Computed values

Compound, Space group, Case, Method, Remark, Result
C4H12AuN, "P4/nmm, #129", -, r2SCAN+rVV10, -, EFG Vzz (N) 0.102 ×10²¹ V/m²; electric field gradient asymmetry η at the nitrogen nucleus 0.00; magnitude of e²qQ/h at the N site 0.050 MHz; highest zero-field quadrupole resonance frequency of the N nuclei 0.038 MHz; EFG Vzz (C) 4.24 ×10²¹ V/m²; electric field gradient asymmetry η at the carbon nucleus 0.05
NaHg2, P6/mmm, -, DFT (r2SCAN), -, ρλ along the worst axis 15.5 ×10⁻¹⁶ Ω m²
C24H18N6, "P-1, #2", -, PET-OMAD-S+D3(BJ) (machine-learned potential), -, frequency of the lowest Γ-point optical mode (negative values denote imaginary frequencies) 33.65 cm^-1
CuGa2AsTe2, "I-4m2, #119", -, r2SCAN+rVV10, -, density 5.81 g/cc; decomposition energy (negative if stable) 17 meV atom⁻¹; cohesive energy of the solid 3.37 eV atom⁻¹
Cs4SnO4, "P21/c, #14", -, r2SCAN+rVV10, -, ΔE_hull 0.0 meV atom⁻¹; cohesive energy of the solid 3.69 eV atom⁻¹; density 5.23 g/cc; heat of formation with spin-orbit effects included -1.696 eV atom⁻¹
Zr4CoAu, "P4/mcc, #124", -, DFT (r2SCAN), -, ρλ along the worst axis 26.7 ×10⁻¹⁶ Ω m²
GaAl2Sb3, "Cc, #9", -, r2SCAN with spin–orbit coupling, "The undoped crystal's own electrons and holes change the coefficient by 10 μV/K or more up to 10¹⁸ per cm³ at 900 K, and the second set's often at heavier doping and lower temperature too. Those values hang on the gap, and on giving electrons and holes the same relaxation time. r2SCAN usually makes a gap too narrow. HSE06 gives these bands a gap of 1.35 eV", undoped electrical conductivity over relaxation time along the best-conducting direction at 600 K 0.00033 ×10¹⁸ per Ω m s; undoped electrical conductivity over relaxation time along the best-conducting direction at 900 K 0.020 ×10¹⁸ per Ω m s; intrinsic conductivity per relaxation time σ/τ at 600 K along the second most conductive axis 0.00028 ×10¹⁸ per Ω m s; intrinsic conductivity per relaxation time σ/τ at 900 K along the second most conductive axis 0.017 ×10¹⁸ per Ω m s; undoped electrical conductivity over relaxation time along the third principal axis at 600 K 0.00027 ×10¹⁸ per Ω m s; undoped electrical conductivity over relaxation time along the third principal axis at 900 K 0.017 ×10¹⁸ per Ω m s
CuAlSnTe4, I-4, -, LAK, -, volume 33.7 Å3/atom
YCuO2, "P21/m, #11", nonmagnetic calculation, r2SCAN+U, -, volume 15.8 Å3/atom
C10H7F2MnO2, "P-1, #2", -, r2SCAN+rVV10, -, bulk/shear modulus ratio 2.06; longitudinal acoustic velocity 3.44 km s⁻¹; transverse speed of sound 1.87 km s⁻¹; average elastic wave velocity vm 2.08 km s⁻¹; Debye characteristic temperature 286 K; minimum lattice contribution to the thermal conductivity 0.85 W/m·K
ordered LaAs0.8Sb0.2, "I4/mmm, #139", under biaxial strain of -0.75% in the (001) plane, DFT (r2SCAN), -, density of states within about 0.2 eV of the Fermi energy 0.053 states/eV per atom; strain-induced change in total energy 1.868 meV atom⁻¹; ⟨σ∥⟩ (tension positive) -1.290 GPa
β-(AlxIn1−x)2O3 (x = 0.75)/β-Al1.5In0.25Ga0.25O3 heterojunction on a (001) β-Al1.5In0.25Ga0.25O3 substrate, -, -, a dielectric-dependent hybrid with spin–orbit coupling, this method failed a lab check: barrier for holes, valence band offset Ev(β-Al1.5In0.5O3) − Ev(β-Al1.5In0.25Ga0.25O3) 0.096 eV
Ag2Pb2US6, "C2/m, #12", -, r2SCAN+rVV10, -, ΔE_hull 37 meV atom⁻¹; cohesive energy of the solid 4.11 eV atom⁻¹; density 6.36 g/cc; heat of formation with spin-orbit effects included -0.716 eV atom⁻¹
BaSi2P2, "P42mc, #105", at T = 300 K, DFT (r2SCAN), -, phonon frequency below which 50% of the heat is carried 36 cm^-1; phonon frequency below which 90% of the heat is carried 121 cm^-1
LaY3S4, Cmmm, -, DFT (r2SCAN), -, volume 22.2 Å3/atom
ordered Ge0.5Si0.5C, "P-6m2, #187", "under uniaxial strain of +1% in the [11-20] direction, other dimensions fixed", rev-vdW-DF2, -, frequency of the lowest Γ-point optical mode (negative values denote imaginary frequencies) 42.66 cm^-1
cubic tin telluride, -, -, r2SCAN+rVV10, -, λ at the reflectance dip 520 nm; reflectance at the dip 66 %
"glassy cobalt-iron-boron (69 at.% Co, 21 at.% Fe and 10 at.% B)", -, -, DFT (r2SCAN), a learned potential made the glass, density 8.354 g/cc; mean coordination number ⟨r⟩ 12.415; mean bond length 2.475 Å; energy of formation 0.055 eV atom⁻¹
RbCN5O3, "P21/c, #14", -, DFT (r2SCAN), -, average net Bader charge per Rb atom 0.91 e; average net Bader charge per C atom 1.48 e; average net Bader charge per N atom -0.16 e; average net Bader charge per O atom -0.54 e
HfSn2S4Se2, "C2/m, #12", "nanosheet, 2-layer slab", r2SCAN+D3(BJ), -, cleavage energy Ecl 0.31 J m-2
Ba3Pt2O7, "Cc, #9", -, hybrid DFT (HSE06), -, largest sphere-integrated Pt moment magnitude 0.33 μB; largest sphere-integrated O moment magnitude 0.29 μB
W4B3, "Pc, #7", -, DFT (r2SCAN), -, formation enthalpy -0.34 eV atom⁻¹
ordered GaP0.75Sb0.25(100) slab, "I-42m, #121", 14.0 Å thick, rev-vdW-DF2, -, surface ionization potential (IP) 4.83 eV
Ca2Cd3O5, "C2/m, #12", -, r2SCAN shifted to the HSE06 gap, -, static refractive index n(0) 2.07; clamped-ion dielectric permittivity ε(∞) 4.29; index of refraction n for 589 nm light 2.15; long-wavelength birefringence 0.010; birefringence at 589 nm 0.012; absorption threshold for vertical transitions at α = 1 μm⁻¹ 3.23 eV